Task: estimate the DFT-r2SCAN result for cubic Cu6SnWSe8 (space group No. 216).
Answer: highest longitudinal piezoelectric constant e 0.03 C/m2, maximum d_33 over all directions 0.6 pC/N, maximum piezoelectric strain constant in shear 1.0 pC/N, unsigned hydrostatic piezo coefficient d_h 0.0 pC/N, maximum longitudinal piezoelectric voltage coefficient 6.0 mV m/N and largest squared thickness coupling factor 0.0 %

Q: What does vdW-DF-cx give for hexagonal MoTe2?
A: The net magnetic moment μ is 0.00 μB/atom.

Q: What does r2SCAN+rVV10 give for rhombohedral PaHTeBr (space group No. 160)?
A: The magnetic moment at the Pa site is 0.77 Bohr magnetons and the magnetic moment at the Te site is -0.05 Bohr magnetons.

Task: estimate the DFT-HSE06 result for rhombohedral Zn3InSnSe2 (space group No. 166) (lattice fixed to that of Ni3InSnSe2).
Answer: computed bandgap energy 0.00 eV

Q: What does DFT-r2SCAN give for tetragonal YPd5As (space group No. 123)?
A: The worst-axis resistivity scaling figure of merit ρ_0 × λ is 27.7 ×10⁻¹⁶ Ω m².

Task: estimate the r2SCAN+rVV10 result for a lead(111)/cesium hexafluorogermanate (111) junction.
Answer: closest atomic contact across the interface 3.58 Å and interface dipole potential 0.629 eV

Q: What does DFT-r2SCAN give for Ba2Sr(BO3)2 (space group C2/m)?
A: The hole mass along the b-axis is 1.5 m₀ and the hole effective mass along a is 2.6 m₀.

Task: estimate the r2SCAN with HSE06 band edges result for hafnium silicate with a crystalline molybdenum monocarbide metal gate, with 4.5 O/nm² at the interface (remark: a learned potential made the glass; doubtful).
Answer: Φ_Bp 4.256 eV

Q: What does DFT-HSE06 give for kaliochalcite (KCu2H3S2O10)?
A: The computed smallest valence-to-conduction band separation at the same k-point is 4.20 eV.

Q: What does DFT-PBEsol give for rhombohedral KYS2 (space group No. 166) (lattice fixed to that of KLaS2)?
A: The computed lowest direct band-gap energy E_dir is 2.897 eV.

Q: What does DFT-r2SCAN give for the (100) surface of monoclinic Na2Pr4O2Cl9 (space group No. 11) (top layer 4 Cl, then 2 Na)?
A: The surface energy σ is 0.14 J m⁻².

Task: estimate the r2SCAN+U shifted to the HSE06 gap result for Rb2Fe4O7 (space group P-31m).
Answer: direct optical absorption onset E_onset at 1 μm⁻¹ 3.79 eV, computed absorption threshold measured from the band-gap energy 0.50 eV, direct optical absorption onset E_onset at 10 μm⁻¹ 3.88 eV, direct contribution to the absorption coefficient at 589 nm 0.00 per μm and theoretical maximum power conversion efficiency of a 0.5 μm thick solar cell from direct absorption 0.3 %

Q: What does DFT-r2SCAN give for Ag3InF7 (space group Cm)?
A: The second-order elastic constant C11 is 85.2 GPa, the second-order elastic constant C12 is 57.6 GPa, the second-order elastic constant C13 is 56.1 GPa, the second-order elastic constant C22 is 78.1 GPa, the second-order elastic constant C23 is 58.2 GPa and the second-order elastic constant C33 is 103 GPa.

Q: What does r2SCAN+rVV10 give for the (101) surface of tetragonal Pb18TiSiO22 (space group No. 79)?
A: The surface energy σ is 0.56 J m⁻².

Task: estimate the DFT-r2SCAN result for tetragonal Sc5RhGa4 (space group No. 123).
Answer: real relative permittivity (n² − k²) at 633 nm -1.9 and imaginary part of the dielectric function at 633 nm 24

Q: What does DFT-r2SCAN give for tetragonal Ba2TbNbO6 (space group No. 87)?
A: The Fröhlich α (electrons) is 2.98, the polaron binding energy for electrons is 205 meV and the average LO phonon energy is 66 meV.

Q: What does DFT-r2SCAN give for cubic NiRhCuSb (space group No. 216)?
A: The D(E_F) is 0.60 per eV per atom.

Task: estimate the HSE06 + spin-orbit coupling result for In0.875Ga0.125As/In0.1875Al0.8125As0.6875Sb0.3125 on GaSb(001).
Answer: band offset CBM(In0.1875Al0.8125As0.6875Sb0.3125) − CBM(In0.875Ga0.125As) 1.10 eV, band offset VBM(In0.875Ga0.125As) − VBM(In0.1875Al0.8125As0.6875Sb0.3125) -0.000878 eV, computed band gap E_g of In0.875Ga0.125As 0.218 eV and computed band gap E_g of In0.1875Al0.8125As0.6875Sb0.3125 1.32 eV

Q: What does DFT-r2SCAN give for α-NaVO3 (space group C2/c)?
A: The net magnetic moment μ is 0.00 μB/atom.

Task: estimate the DFT-HSE06 result for quadruple perovskite LuCu3Fe4O12.
Answer: computed smallest valence-to-conduction band separation at the same k-point 2.04 eV

Q: What does DFT-r2SCAN give for trigonal Bi2ZnO6 (space group No. 162)?
A: The average phonon frequency is 318 1/cm, the Debye temperature Θ_D based on the mean phonon frequency ⟨ω⟩ is 610 K, the largest gap in the phonon spectrum is 18 1/cm, the zero-point vibrational energy (ZPVE) is 59.1 meV/atom and the mass-specific isochoric heat capacity at 298 K is 0.309 J/g·K.

Q: What does isotropic Eliashberg theory in r2SCAN give for tetragonal Nb5N4 (space group No. 87)?
A: The isotropic Migdal–Eliashberg critical temperature is 19.8 K.
In experiments on NbN0.8 (alloy, tetragonal, I4/mmm), the superconducting temperature is 8.9 K.

Q: What does DFT-r2SCAN give for CaTiGe2O7 (space group C2)?
A: The E above hull is 29 meV/atom, the cohesive energy E_c is 5.68 eV per atom and the volumetric mass density is 4.21 g/cm^3.

Task: estimate the r2SCAN+rVV10 result for ThGeTe (space group I4/mmm).
Answer: interband imaginary permittivity ε″ at 3 eV 18 and interband imaginary permittivity ε″ at 5 eV 10